Simulation summary

[r²SCAN] Cr2ScNa3S6 (space group C2/m, #12): VB1–VB2 splitting in the spin channel of the VBM = 0.00 eV